Calculated properties

orthorhombic CaCdCu$_4$O$_6$ [Pmm2] (+3% biaxial strain in the (100) plane, other dimensions held) was studied in r2SCAN meta-GGA (remark: doubtful: two programs disagree under PBEsol), where its shortest distance from Cu to its first shell of neighbours equals 1.875 Å.